{"compound": "C₂H₇N₃O₂", "space_group": "P-1", "system": "at 1 GPa", "method": "rVV10", "remark": "doubtful: two programs disagree under rVV10", "harmonic mean of the directional hole effective masses [m_0]": 3.326}
{"compound": "CoCu₄S₇Sn₂", "space_group": "C2", "method": "r2SCAN", "remark": "not the ground state; doubtful: the gap is so narrow that the bands may be inverted", "harmonic mean of the directional hole effective masses [m_0]": 0.180}
{"compound": "K3Cu2AgC6", "space_group": "C2/m", "method": "PBEsol", "remark": "doubtful: it relaxed to a cell whose proportions differ from the given one's by over 8%", "harmonic mean of the directional hole effective masses [m_0]": 1.076, "shear modulus (VRH average) [GPa]": 17.22, "VRH Young's modulus [GPa]": 44.34, "highest Γ-point phonon frequency of the simulation cell [cm-1]": 1965, "ΔH_mix relative to KCuC₂ (P4/mmm) and KAgC₂ (P4/mmm) [meV/atom]": 0.921, "Poisson's ratio ν_H in the Hill approximation": 0.287}
{"compound": "As₂Ga₇P₅", "space_group": "R3m", "method": "SCAN+rVV10", "harmonic mean of the directional hole effective masses [m_0]": 0.221}
{"compound": "BrF₃PdTl₂", "space_group": "Amm2", "system": "+4.5% shear strain between [001] and [100]", "method": "r2SCAN", "remark": "doubtful", "harmonic mean of the directional hole effective masses [m_0]": 2.385}
{"compound": "C₁₀H₅Cl₂NO₂", "space_group": "P-1", "system": "at 1 GPa", "method": "r2SCAN-L", "remark": "doubtful", "harmonic mean of the directional hole effective masses [m_0]": 5.056}
{"compound": "AgCd2InSe2S2", "space_group": "Fmm2", "method": "r2SCAN+D3(BJ)", "harmonic mean of the directional hole effective masses [m_0]": 0.348}
{"compound": "ordered Rb₀.₅K₀.₅ClF", "space_group": "Cmcm", "method": "r2SCAN", "remark": "doubtful", "harmonic mean of the directional hole effective masses [m_0]": 3.305}
{"compound": "ordered MgSi₀.₂₅Ge₀.₇₅P₀.₅As₁.₅", "space_group": "P1", "system": "+0.75% uniaxial strain along [001]", "method": "PBEsol", "harmonic mean of the directional hole effective masses [m_0]": 0.198, "energy relative to the unstrained structure [meV/atom]": 0.252, "tension-positive uniaxial stress [GPa]": 0.465}
{"compound": "ordered W₀.₅Mo₀.₅STe", "space_group": "Pm", "method": "r2SCAN+rVV10", "harmonic mean of the directional hole effective masses [m_0]": 0.883, "median ħω of optical transitions [eV]": 3.666}
{"compound": "ordered Ca₂PI₀.₅Br₀.₅", "space_group": "P2/m", "method": "PBEsol", "harmonic mean of the directional hole effective masses [m_0]": 0.725, "shear modulus (VRH average) [GPa]": 22.85, "VRH Young's modulus [GPa]": 56.91, "Poisson's ratio ν_H in the Hill approximation": 0.245, "longitudinal sound velocity v_l (polycrystalline) [km s⁻¹]": 4.581}
{"compound": "BaBrSbSr", "space_group": "R3m", "method": "r2SCAN", "harmonic mean of the directional hole effective masses [m_0]": 0.646, "shear modulus (VRH average) [GPa]": 12.75, "VRH Young's modulus [GPa]": 32.31, "C11 [GPa]": 45.31, "C12 [GPa]": 17.17}
{"compound": "wurtzite TeZn", "system": "-1.5% biaxial strain in the (11-20) plane", "method": "AM05", "harmonic mean of the directional hole effective masses [m_0]": 0.236, "measured": "unstrained TeZn (F-43m): hole mass 0.6 m_e (300 K)"}
{"compound": "BiGaPt₂Zr₂", "space_group": "I-42d", "method": "PBEsol", "harmonic mean of the directional hole effective masses [m_0]": 0.506, "shear modulus (VRH average) [GPa]": 57.68, "VRH Young's modulus [GPa]": 151.9, "C11 [GPa]": 201.8, "C12 [GPa]": 107.7}
{"compound": "Tl2SeCl4Br2", "space_group": "I4/mmm", "system": "-1.5% biaxial strain in the (001) plane", "method": "PBEsol", "remark": "doubtful", "harmonic mean of the directional hole effective masses [m_0]": 1.030}
{"compound": "ClF₆K", "space_group": "R-3m", "system": "+0.8% biaxial strain in the (11-20) plane", "method": "HSE06", "remark": "doubtful", "harmonic mean of the directional hole effective masses [m_0]": 4.410}
{"compound": "CO2", "space_group": "Pa-3", "system": "at 2 GPa", "method": "r2SCAN+D3(BJ)", "remark": "doubtful", "harmonic mean of the directional hole effective masses [m_0]": 3.661}
{"compound": "IrSSn", "space_group": "P2₁/c", "method": "r2SCAN", "harmonic mean of the directional hole effective masses [m_0]": 0.394}
{"compound": "SrTiIrGa", "space_group": "F-43m", "method": "PBEsol", "harmonic mean of the directional hole effective masses [m_0]": 0.395, "shear modulus (VRH average) [GPa]": 14.37, "VRH Young's modulus [GPa]": 41.43, "C11 [GPa]": 164.2, "C12 [GPa]": 94.34}
{"compound": "KMgO₄V", "space_group": "Cmcm", "method": "LDA+U", "harmonic mean of the directional hole effective masses [m_0]": 1.971}
{"compound": "AsAuHLa", "space_group": "P3m1", "method": "r2SCAN", "harmonic mean of the directional hole effective masses [m_0]": 0.176}
{"compound": "Y6ScInN8", "space_group": "P2/m", "method": "optB88-vdW", "harmonic mean of the directional hole effective masses [m_0]": 0.453}
{"compound": "Pb₂Se₄SnZn", "space_group": "Pm", "method": "PBEsol", "harmonic mean of the directional hole effective masses [m_0]": 0.428, "median ħω of optical transitions [eV]": 3.415}
{"compound": "Cs2AgRhF6", "space_group": "Fm-3m", "method": "PBEsol", "remark": "doubtful", "harmonic mean of the directional hole effective masses [m_0]": 7.334}
{"compound": "Au₂ClCs₃", "space_group": "Immm", "method": "LDA", "harmonic mean of the directional hole effective masses [m_0]": 0.617}
{"compound": "BaHf₂O₆Pb", "space_group": "Pmm2", "method": "PBEsol", "remark": "doubtful", "harmonic mean of the directional hole effective masses [m_0]": 1.587}
{"compound": "Ge₂O₆Pb₃Zn", "space_group": "P4mm", "method": "rVV10", "remark": "doubtful", "harmonic mean of the directional hole effective masses [m_0]": 2.534}
{"compound": "Al₂As₂Ga₃N₃", "space_group": "C2", "system": "-3% biaxial strain in the (001) plane", "method": "r2SCAN", "harmonic mean of the directional hole effective masses [m_0]": 1.266, "energy relative to the unstrained structure [meV/atom]": 20.30, "mean in-plane stress σ_∥ (positive = tensile) [GPa]": -7.509}
{"compound": "Cl₆Cs₂NaSc double perovskite", "system": "+2% biaxial strain in the (001) plane, other dimensions held", "method": "rSCAN", "remark": "doubtful", "harmonic mean of the directional hole effective masses [m_0]": 1.848}
{"compound": "C8H18N2Te4", "space_group": "C2/m", "method": "r2SCAN+D3(BJ)", "harmonic mean of the directional hole effective masses [m_0]": 1.181}
{"compound": "CuKMgTe₂", "space_group": "P2/c", "method": "HLE16", "harmonic mean of the directional hole effective masses [m_0]": 1.383}
{"compound": "Cd2HgZnS4", "space_group": "R3m", "method": "HLE17", "harmonic mean of the directional hole effective masses [m_0]": 0.491}